Simulation summary

## KBa2Bi3O9 [P-3m1, no. 164], constrained to the KBa2Nb3O9 lattice
WC results
computed energy band gap: 0.00 eV